formula & symmetry & case & method & result \\
\hline
MoZrN$_2$ & P4/nmm & - & SevenNet-0 (machine-learned potential) & compression modulus 241 GPa \\
TaNb$_2$C$_3$ & P-3m1 & Pb$_{Nb}$ defect, site fraction 1/8 & DFT (PBE) & ΔE$_{sub}$ 7.74 eV \\
AlB$_3$As$_4$ & P-43m & - & DFT (PBEsol) & max. Γ phonon freq. (computed cell) 635.1 cm^-1; formation energy referenced to the F-43m phases of AlAs and BAs 213.7 meV/atom \\
GeSi$_2$O$_6$ & C2 & (100)-plane biaxial strain: +1% & DFT (PBE) & theoretical direct band gap 4.580 eV \\
Mn$_3$AsS$_2$ & Cmcm & - & r2SCAN meta-GGA & largest atomic magnetic moment 4.08 μ_B; μ$_{0M}$ 0.00 T; magnitude of the spin polarisation P at the Fermi energy 0.0 %; ferromagnetic stabilization energy relative to the lowest competing magnetic order -94 meV per magnetic atom \\
SrPtBi & Pnma & - & isotropic Eliashberg theory in r²SCAN & T$_c$ (iso. Eliashberg, r2SCAN) 0.4 K \\
calcium thiogallate & Cccm & - & r²SCAN, averaged at 300 K & ⟨m$_h$*⟩ 0.85 mₑ \\
La$_2$Rh$_3$Zn & R-3m & - & PBEsol, harmonic & softest optical mode frequency at q = 0 in GGA-PBEsol (negative if unstable) 77 cm^-1; PBEsol wavenumber of the highest mode at q = 0 with no LO-TO correction 269 cm^-1; PBEsol frequency of the softest cell-doubling mode (negative values denote imaginary modes) 43 cm^-1; most negative phonon frequency (PBEsol, 0 if no imaginary modes) 0 cm^-1; maximum phonon frequency (PBEsol) 269 cm^-1; average phonon wavenumber in GGA-PBEsol 123 cm^-1 \\
ordered Ba$_{0.5}$Sr$_{0.5}$I$_2$ & P2$_1$/m & - & r²SCAN+rVV10 & theoretical density 5.05 g/cm³; cohesive energy per atom 3.67 eV per atom \\
ThH2Br2 & R-3m & - & HSE06 hybrid DFT & theoretical minimum direct band gap 3.75 eV \\
Mg3PbSe4 & P-43m & - & DFT-LDA & electron effective mass 0.91 mₑ \\
europium(II) chloride & P-62m & - & r²SCAN+U, with Eu²⁺ and U = 5 eV & r2SCAN+U energy of the lowest unoccupied 4f state 12.1 eV; highest filled 4f level in r2SCAN+U 1.9 eV \\